| Compound | Symmetry | System | Method | Phonon-limited electrical resistivity at room temperature (r2SCAN, including any spin-orbit correction) [uOhm cm] | r2SCAN electron-phonon resistivity at room temperature in the lowest-resistivity direction, including any SOC correction [uOhm cm] | Maximum-to-minimum directional resistivity ratio from r2SCAN with any spin-orbit coupling correction | Electronic mean free path ℓ at room temperature from r²SCAN, with any spin–orbit coupling correction included [nm] | Electron momentum relaxation time at room temperature (Drude model) [fs] | Line resistivity at 8 nm linewidth and 300 K (square cross-section, r2SCAN with any spin-orbit coupling correction) [uOhm cm] |
|---|---|---|---|---|---|---|---|---|---|
| TaNb2C2 | C2/c | spin-orbit: if heavy | the Boltzmann equation for a metal (on r2SCAN's electron-phonon coupling, with PBEsol's spin-orbit correction) | 21.70 | 10.92 | 4.37 | 7.3 | 13.0 | 39.9 |